First-principles data

CsZr2As3O12 (space group R-3c); r2SCAN+rVV10; electrons' distance to the next band at their edge 0.18 eV; holes' least distance to the next band, among the states near their edge 0.00 eV; hole mass in the lightest direction 10.63 mₑ; hole mass in the heaviest direction 18.14 mₑ; distance from the holes' edge to the other spin's 0.00 eV; holes' distance to the next band at their edge 0.05 eV